orthorhombic AgCuIn₂S₈Sn₂ (space group Imm2, No. 44) by r²SCAN (remark: signs depend on the cell's orientation) => piezoelectric coefficient d15 2.3 pC/N, piezoelectric coefficient d24 -4.5 pC/N, piezoelectric coefficient d31 1.4 pC/N, piezoelectric coefficient d32 -1.4 pC/N, piezoelectric coefficient d33 -0.2 pC/N
hexagonal AgCaSb (space group P6₃mc, No. 186) by r2SCAN+rVV10 and r2SCAN (remark: signs depend on the cell's orientation) => piezoelectric coefficient d15 -3.3 pC/N, piezoelectric coefficient d31 -3.2 pC/N, piezoelectric coefficient d33 11.4 pC/N
RhAsS (space group P213) by r²SCAN (remark: signs depend on the cell's orientation) => piezoelectric coefficient d14 -1.6 pC/N
monoclinic Cu₂MgSe₃SiTe (space group Cm, No. 8) by r²SCAN (remark: signs depend on the cell's orientation) => piezoelectric coefficient d11 0.1 pC/N, piezoelectric coefficient d12 0.4 pC/N, piezoelectric coefficient d13 -1.0 pC/N, piezoelectric coefficient d15 3.2 pC/N, piezoelectric coefficient d24 -1.3 pC/N, piezoelectric coefficient d26 -1.7 pC/N
tetragonal FeGa₂S₄ (space group I4̄2m, No. 121) by r2SCAN and HSE06 (remark: signs depend on the cell's orientation) => piezoelectric coefficient d14 -1.6 pC/N, piezoelectric coefficient d36 1.3 pC/N
trigonal SZn (space group P3m1, No. 156) by r²SCAN (remark: signs depend on the cell's orientation) => piezoelectric coefficient d15 -2.7 pC/N, piezoelectric coefficient d22 0.0 pC/N, piezoelectric coefficient d31 -0.9 pC/N, piezoelectric coefficient d33 1.6 pC/N
rhombohedral CaMgP₂Se₆ (space group R3, No. 146) by r2SCAN+rVV10 and r2SCAN (remark: signs depend on the cell's orientation) => piezoelectric coefficient d11 -0.1 pC/N, piezoelectric coefficient d14 0.9 pC/N, piezoelectric coefficient d15 1.2 pC/N, piezoelectric coefficient d22 -1.5 pC/N, piezoelectric coefficient d31 -0.1 pC/N, piezoelectric coefficient d33 -0.4 pC/N